## trigonal CuScSe2 in P3m1
DFT-PBEsol results
magnetic moment: 0.00 Bohr magnetons per atom

## hexagonal Mg2Ir3As in P63/mmc
DFT-r2SCAN results
magnetic moment: 0.00 Bohr magnetons per atom

## cubic LiB in Pn-3m
DFT-r2SCAN results
magnetic moment: 0.00 Bohr magnetons per atom

## Ag2CuMnO4 in C2/m
DFT-PBE results
magnetic moment: 0.00 Bohr magnetons per atom

## cubic BaLaScHfO6 in F-43m
DFT-r2SCAN results
magnetic moment: 0.00 Bohr magnetons per atom

## D022 VNi3
DFT-r2SCAN results
magnetic moment: 0.00 Bohr magnetons per atom

## cubic Na2MnO4 in Fd-3m
r²SCAN+U results
magnetic moment: 0.14 Bohr magnetons per atom

## orthorhombic Li4Cu2S3 in Fmmm
r²SCAN+rVV10 results
magnetic moment: 0.00 Bohr magnetons per atom

## zinc blende MnSe in F-43m
DFT-r2SCAN results
magnetic moment: 0.00 Bohr magnetons per atom

## Ag3SbO4 in P2/c
DFT-HSE06 results
magnetic moment: 0.00 Bohr magnetons per atom

## MnBrCl in Pmn21
r²SCAN+U results
magnetic moment: 0.00 Bohr magnetons per atom

## hexagonal Na3Bi in P63/mmc
DFT-HSE06 results
magnetic moment: 0.00 Bohr magnetons per atom